CMo2Si2 [P6_3/mmc] / PET-OMAD-S (machine-learned potential) / cell volume V (Z = 2): 133.7 Å³
anti-rutile dititanium nitride / PBEsol / cell volume V: 72.20 Å³ / number of formula units Z: 2
Nb5Ta6W [Immm] / r²SCAN / cell volume V: 427.7 Å³ / number of atoms in the cell: 24
FeIrBr6 [P-31c] / r2SCAN+U+rVV10 / cell volume V (Z = 2): 425.1 Å³
ClF2K [R-3m] / PET-MAD-S 1.6 (machine-learned potential) / cell volume V (hexagonal axes, 12 atoms): 276.6 Å³
BiLi2Na [Immm] / SCAN / cell volume V: 168.7 Å³ / number of formula units Z: 2
Cu2AgB [R3m] / PET-OMat-S (machine-learned potential) / cell volume V (hexagonal axes, Z = 3): 147.3 Å³
BaCaSn [Pnma] / r²SCAN / cell volume V: 457.8 Å³ / number of formula units Z: 4
CoGa3Ti2 [P4/mmm] / r²SCAN / cell volume V: 85.25 Å³ / number of formula units Z: 1
Ga3AlN4 [P3m1] / PET-MAD-S 1.6 (machine-learned potential) / cell volume V: 89.10 Å³ / number of formula units Z: 1 / volume per atom: 11.14 Å³
Ge3Si5 [P3m1] / PBE+rVV10L / cell volume V (8 atoms): 171.9 Å³
HgMgSe2 [I-42d] / HSE06 / cell volume V: 445.1 Å³ / number of formula units Z: 4